MACE-MPA-0 (machine-learned potential) predicts that AuMnS2 [C2/c] has a cell volume V of 307.5 Å³ and a number of formula units Z of 4.
BEEF-vdW predicts that MnGa2Al6 [P-62c] has a cell volume V of 283.0 Å³ and a number of atoms in the cell of 18.
r²SCAN+U predicts that Li2MgFeF6 [P1] has a cell volume V of 102.9 Å³, a number of atoms in the cell of 10 and a volume per atom of 10.29 Å³.
MACE-MPA-0 (machine-learned potential) gives Hg2SiSe2S2 [P1] a cell volume V (Z = 1) of 183.2 Å³.
r²SCAN predicts that Li3AlSiO5 [Pna21] has a cell volume V (Z = 4) of 397.2 Å³.
LDA predicts that AgGaGeSe4 [I-4] has a cell volume V (Z = 2) of 327.4 Å³.
PBEsol predicts that Sc2Au2SnGe [P-4m2] has a cell volume V of 125.7 Å³ and a number of formula units Z of 1.
LDA gives SnWO5 [Pmc21] a cell volume V of 179.5 Å³ and a number of atoms in the cell of 14.
rigid-ion Morse (force field) gives Mg2ZrTiO6 [C2/m] a cell volume V of 222.4 Å³ and a number of formula units Z of 2.
r²SCAN+rVV10 predicts that Ge2TeS [P21/m] has a cell volume V of 198.6 Å³ and a number of formula units Z of 2.
rigid-ion Morse (force field) predicts that calcium metastannate (CaSnO3) [Pnma] has a cell volume V (Z = 4) of 246.5 Å³.
PBEsol gives Ni2SnPbO6 [R3] a cell volume V (hexagonal axes, Z = 3) of 341.3 Å³ and a volume per atom of 11.38 Å³.
PET-OMat (a learned potential that was trained on PBE), at its own relaxed structure and not DFT's predicts that δ-niobium(III) nitride has a cell volume V of 88.40 Å³, a number of atoms in the cell of 8 and a volume per atom of 11.05 Å³.
r²SCAN gives KNa2B3O6 [P-1] a cell volume V of 294.2 Å³, a number of formula units Z of 2 and a volume per atom of 12.26 Å³.
LDA predicts that B20 cobalt monosilicide [P213] has a cell volume V of 82.15 Å³ and a number of formula units Z of 4.
LDA gives chalcopyrite AISe a cell volume V (16 atoms) of 432.3 Å³ and a volume per atom of 27.02 Å³.
HSE06 gives LiAu2Al [Fm-3m] a cell volume V of 243.9 Å³ and a number of formula units Z of 4.
rev-vdW-DF2 predicts that GeSnS2 [Pma2] has a cell volume V of 189.1 Å³, a number of formula units Z of 2 and a volume per atom of 23.64 Å³.
PBEsol gives Co2Al2Ge [C2/m] a cell volume V (Z = 2) of 131.8 Å³.
PBE gives SnGeSi6 [R3m] a cell volume V (hexagonal axes) of 539.0 Å³ and a number of atoms in the cell of 24.
r²SCAN predicts that Ti4NbCo5 [P4/mmm] has a cell volume V of 136.1 Å³ and a number of formula units Z of 1.
r²SCAN+rVV10 predicts that NaAg3Te4 [Pnma] has a cell volume V (Z = 4) of 864.3 Å³.
HSEsol predicts that Ca2YInS4 [Cmmm] has a cell volume V (Z = 2) of 380.8 Å³.
PET-OMat-S (machine-learned potential) gives spinel cadmium aluminum sulfide a cell volume V of 1115 Å³ and a number of formula units Z of 8.
PBE predicts that ordered Hf0.5Ti0.5Se2 [P21/m] has a cell volume V (12 atoms) of 266.5 Å³.
PET-OMAD-S (machine-learned potential) gives rock-salt SnS [Fm-3m] a cell volume V of 189.0 Å³ and a number of atoms in the cell of 8.
PET-OMat-S (machine-learned potential) gives In2AlSb3 [C2221] a cell volume V of 821.9 Å³, a number of atoms in the cell of 24 and a volume per atom of 34.24 Å³.
PBE predicts that Rb3Mn2Ge2O8 [P1] has a cell volume V (15 atoms) of 276.8 Å³.
MACE-MPA-0 (machine-learned potential) predicts that Bi2C3N6 [R-3c] has a cell volume V (hexagonal axes, Z = 6) of 1168 Å³ and a volume per atom of 17.69 Å³.
r²SCAN predicts that DyBi2O4Cl [P4/mmm] has a cell volume V of 133.6 Å³ and a number of formula units Z of 1.
RPBE gives MoMnO4 [Cmmm] (remark: doubtful) a cell volume V of 134.9 Å³, a number of atoms in the cell of 12 and a volume per atom of 11.24 Å³.
r²SCAN gives PbSn3Se4 [Cmmm] a cell volume V of 444.9 Å³ and a number of atoms in the cell of 16.